formula  functional  remark  E_form [eV per atom]
a-SiAlON (27.9 at.% Si, 8.3 at.% Al, 54.9 at.% O and 8.9 at.% N)  DFT (r2SCAN)  a learned potential made the glass  -2.623
amorphous Si71Sc20La9 oxide  DFT (r2SCAN)  a learned potential made the glass  -3.116
a-Si0.56Ta0.32Al0.12O1.05N0.7  DFT (r2SCAN)  a learned potential made the glass  -2.093
amorphous Ge32Se68  r2SCAN+D3  a learned potential made the glass  -0.175
amorphous Si85Mg15 oxynitride with 19% N  DFT (r2SCAN)  a learned potential made the glass  -2.472
a-Ge12Sb11Se51.6S25.4  r2SCAN+D3  a learned potential made the glass  -0.097
amorphous 88.9SiO2–11.1Al2O3 (mol%)  DFT (r2SCAN)  a learned potential made the glass  -2.929